Simulation summary

C52H46S4 in P-1 by rVV10 -> unit cell volume (Z = 1) 1055 Å³
Ta2Se5 in Cmmm by HISS -> unit cell volume 400.3 Å³, number of atoms in the cell 14
Bi2Ti2O7 in No. 12 by DFT (r2SCAN) -> unit cell volume (Z = 2) 320.9 Å³
RuFeSi4 in No. 166 by DFT-PBEsol -> unit cell volume (hexagonal axes) 245.9 Å³, number of atoms in the cell 18, volume per atom 13.66 Å³